Computed values

Compound	Space group	System	Method	Remark	Result	measured
Ni2PdGa2	P4/mbm	-	r2SCAN meta-GGA	-	energy above hull 83 meV/atom; cohesive energy 4.20 eV/atom; states at Fermi level 0.47 per eV per atom; unenhanced Sommerfeld coefficient 5.60 mJ/(mol K²); density 9.40 g/cm³	-
Sr2ZnGe2O7	P-42_1m	-	r²SCAN, harmonic, at constant volume	-	harmonic heat capacity at 298 K by r2SCAN 232 J/(mol K)	-
V2W	-	(10-10) thin film, about 11 Å thick ({211} on the underlying cubic axes)	PBEsol+DMFT	-	electronic heat capacity coefficient γ 12.426 mJ/(mol K²)	-
ordered Zr0.25Ti0.75Sb0.5P0.5	P3m1	-	r2SCAN meta-GGA	-	energy above hull 9 meV/atom; cohesive energy 5.03 eV/atom; states at Fermi level 0.32 per eV per atom; unenhanced Sommerfeld coefficient 1.50 mJ/(mol K²); density 5.96 g/cm³; formation energy with spin-orbit coupling -1.075 eV/atom	-
La3Au2Ga4	C2/m	-	r2SCAN meta-GGA	-	energy above hull 39 meV/atom; cohesive energy 4.17 eV/atom; states at Fermi level 0.50 per eV per atom; unenhanced Sommerfeld coefficient 10.53 mJ/(mol K²); density 8.55 g/cm³; formation energy with spin-orbit coupling -0.854 eV/atom	-
ScRuCuZn	Pmmm	-	r2SCAN meta-GGA	-	energy above hull 36 meV/atom; cohesive energy 4.25 eV/atom; states at Fermi level 0.20 per eV per atom; unenhanced Sommerfeld coefficient 1.92 mJ/(mol K²); density 7.90 g/cm³	-
Ca4MgTe5	R-3m	-	r²SCAN+rVV10	-	isochoric heat capacity (50 K) 104 J/(mol K); isochoric heat capacity (100 K) 187 J/(mol K); isochoric heat capacity (200 K) 231 J/(mol K); isochoric heat capacity (298 K) 241 J/(mol K); isochoric heat capacity (600 K) 247 J/(mol K); isochoric heat capacity (1000 K) 249 J/(mol K)	-
Ti6CrMn5	Cmmm	-	PBEsol+DMFT	-	electronic heat capacity coefficient γ 86.51 mJ/(mol K²)	-
VPt2Ag	P4/mmm	-	PBEsol+DMFT	-	electronic heat capacity coefficient γ 8.296 mJ/(mol K²)	-
Sc8CN3	R-3m	-	r2SCAN meta-GGA	-	energy above hull 25 meV/atom; cohesive energy 5.74 eV/atom; states at Fermi level 0.59 per eV per atom; unenhanced Sommerfeld coefficient 16.6 mJ/(mol K²); density 3.50 g/cm³	-
HfZrFeCu	F-43m	-	r2SCAN meta-GGA	-	energy above hull 97 meV/atom; cohesive energy 5.25 eV/atom; states at Fermi level 0.70 per eV per atom; unenhanced Sommerfeld coefficient 6.64 mJ/(mol K²); density 9.74 g/cm³; formation energy with spin-orbit coupling -0.099 eV/atom	-
4H-NbSe2	P-6m2	-	r²SCAN+rVV10	-	isochoric heat capacity (50 K) 19.2 J/(mol K); isochoric heat capacity (100 K) 46.8 J/(mol K); isochoric heat capacity (200 K) 65.4 J/(mol K); isochoric heat capacity (298 K) 70.5 J/(mol K); isochoric heat capacity (600 K) 73.8 J/(mol K); isochoric heat capacity (1000 K) 74.4 J/(mol K)	NbSe2 (P63/mmc): heat capacity 73.52 J/(mol K) (298.15 K)
Nb4Cr2IrRh	P4/mmm	-	PBEsol+DMFT	-	electronic heat capacity coefficient γ 14.480 mJ/(mol K²)	-
ordered Ba0.5Sr0.5PdIn2	Amm2	-	r2SCAN meta-GGA	-	energy above hull 8 meV/atom; cohesive energy 3.39 eV/atom; states at Fermi level 0.39 per eV per atom; unenhanced Sommerfeld coefficient 3.64 mJ/(mol K²); density 7.16 g/cm³	-
Ta4CoNiAl6	P2/m	-	PBEsol+DMFT	-	electronic heat capacity coefficient γ 20.22 mJ/(mol K²)	-
BaCuGe2	Cmcm	-	r2SCAN meta-GGA	-	energy above hull 53 meV/atom; cohesive energy 3.84 eV/atom; states at Fermi level 0.42 per eV per atom; unenhanced Sommerfeld coefficient 4.00 mJ/(mol K²); density 6.33 g/cm³	-
PtZrMoSe6	P3m1	-	PBEsol+DMFT	-	electronic heat capacity coefficient γ 4.464 mJ/(mol K²)	-
Pt8Zn	I4/mmm	-	r2SCAN meta-GGA	-	energy above hull 10 meV/atom; cohesive energy 5.39 eV/atom; states at Fermi level 0.86 per eV per atom; unenhanced Sommerfeld coefficient 18.36 mJ/(mol K²); density 19.93 g/cm³; formation energy with spin-orbit coupling -0.169 eV/atom	-
FeSi4P4	P1	-	r2SCAN meta-GGA	-	vibrational entropy (50 K) 3.6 J/(mol K); vibrational entropy (100 K) 26.1 J/(mol K); vibrational entropy (200 K) 96.3 J/(mol K); vibrational entropy (298 K) 160.2 J/(mol K); vibrational entropy (600 K) 298.8 J/(mol K); vibrational entropy (1000 K) 409.5 J/(mol K)	-
La3Ag2Al4	C2/m	-	r2SCAN meta-GGA	-	energy above hull 29 meV/atom; cohesive energy 3.99 eV/atom; states at Fermi level 0.60 per eV per atom; unenhanced Sommerfeld coefficient 12.69 mJ/(mol K²); density 5.59 g/cm³	-
BaSr2CaSb2O	I4mm	-	r²SCAN+rVV10	-	vibrational entropy (50 K) 42.0 J/(mol K); vibrational entropy (100 K) 112.7 J/(mol K); vibrational entropy (200 K) 212.8 J/(mol K); vibrational entropy (298 K) 277.9 J/(mol K); vibrational entropy (600 K) 396.2 J/(mol K); vibrational entropy (1000 K) 485.1 J/(mol K)	-
YB3O6	P-1	-	r²SCAN+rVV10, harmonic, at constant volume	-	harmonic heat capacity at 298 K by r2SCAN 139 J/(mol K)	-
Pd3AuSb8	R-3	-	PBEsol+DMFT	-	electronic heat capacity coefficient γ 11.60 mJ/(mol K²)	-
Ca3LaZn4	P4/mmm	-	r2SCAN meta-GGA	-	energy above hull 31 meV/atom; cohesive energy 2.26 eV/atom; states at Fermi level 0.63 per eV per atom; unenhanced Sommerfeld coefficient 12.00 mJ/(mol K²); density 4.32 g/cm³	-
Li2MnV2S6	C2/m	-	r2SCAN meta-GGA	-	energy above hull 14 meV/atom; cohesive energy 4.24 eV/atom; states at Fermi level 0.22 per eV per atom; unenhanced Sommerfeld coefficient 5.6 mJ/(mol K²); density 3.20 g/cm³	-
PdAg5	Cmmm	-	r2SCAN meta-GGA	-	energy above hull 0.0 meV/atom; cohesive energy 3.13 eV/atom; states at Fermi level 0.24 per eV per atom; unenhanced Sommerfeld coefficient 3.36 mJ/(mol K²); density 10.62 g/cm³	-
Rh7Co	Fm-3m	-	PBEsol+DMFT	not the ground state	electronic heat capacity coefficient γ 46.424 mJ/(mol K²)	-
FeSn	-	-	r2SCAN meta-GGA	-	volume change on forming from the elements -6.70 %; heat of formation 1.186 kJ/mol; energy above competing phases 1.18 kJ/mol	-
Sr4CaY3Te8	R-3m	-	r²SCAN+rVV10	-	energy above hull 33 meV/atom; cohesive energy 4.51 eV/atom; states at Fermi level 0.40 per eV per atom; unenhanced Sommerfeld coefficient 15.0 mJ/(mol K²); density 5.33 g/cm³; formation energy with spin-orbit coupling -1.811 eV/atom	-
Sc2V2O7	C2/m	-	PBEsol+DMFT	-	electronic heat capacity coefficient γ 140.1 mJ/(mol K²)	-
Ti3Au4Zn2	C2/m	-	r2SCAN meta-GGA	-	energy above hull 80 meV/atom; cohesive energy 3.76 eV/atom; states at Fermi level 0.49 per eV per atom; unenhanced Sommerfeld coefficient 10.44 mJ/(mol K²); density 12.01 g/cm³; formation energy with spin-orbit coupling -0.376 eV/atom	-
Cs4Y3PaS8	R-3m	-	r²SCAN+rVV10	-	energy above hull 19 meV/atom; cohesive energy 5.03 eV/atom; states at Fermi level 0.45 per eV per atom; unenhanced Sommerfeld coefficient 17.0 mJ/(mol K²); density 4.64 g/cm³; formation energy with spin-orbit coupling -2.054 eV/atom	-